## Hf1 Pd2 Te3 in P21/m, No. 11
r2SCAN+rVV10 results
plasma energy: 2.57 eV
root mean square (RMS) electron velocity on the Fermi surface: 3.20 ×10⁵ m/s
ρλ: 26.2 ×10⁻¹⁶ Ω m²
lowest free-carrier plasma energy: 1.43 eV
highest plasma frequency ωp in any direction: 3.56 eV
ρλ along the most favorable axis: 14.3 ×10⁻¹⁶ Ω m²

## Mn7GaN2 in P4/mmm
r²SCAN results
G-modulus: 78.8 GPa
modulus of elasticity in tension: 194 GPa
Poisson's ratio (μ): 0.23
mass density: 6.43 g cm⁻³
bulk modulus B: 120 GPa
universal anisotropic index: 0.18

## Ag1 Pd2 Sb2 in C2/m, No. 12
r²SCAN results
PDOS(EF) of palladium 4d orbitals per eV per atom of Pd: 0.23
PDOS(EF) of silver 4d orbitals per eV per atom of Ag: 0.049
PDOS(EF) of antimony 5s orbitals per eV per atom of Sb: 0.057
PDOS(EF) of antimony 5p orbitals per eV per atom of Sb: 0.44

## BaSrPtAu in P3m1
r²SCAN results
formation enthalpy: -0.81 eV per atom

## CdZnGe2As4 in I-4
r²SCAN results
ion-clamped dielectric constant: 14.6
ionic contribution to the dielectric constant: 1.97
index of refraction (n): 3.82
birefringence: 0.124
reflectivity below the band gap: 0.343
electronic dipole polarizability: 37.4 Å³ per formula unit

## Nb1 W4 in P-1, No. 2
GGA-PBEsol results
electronic DOS in a window of about ±0.4 eV centered on the Fermi energy: 0.421 states/eV per atom
highest phonon frequency at q = 0 for the cell used in the calculation: 277.3 cm^-1

## C1 Se3 Te3 Y8 in R-3m, No. 166
r2SCAN+rVV10 results
D(EF): 0.51 per eV per atom

## Ca2ScTaO6 in P21/c, (11-1) surface
r²SCAN results
specific surface energy: 1.39 J/m^2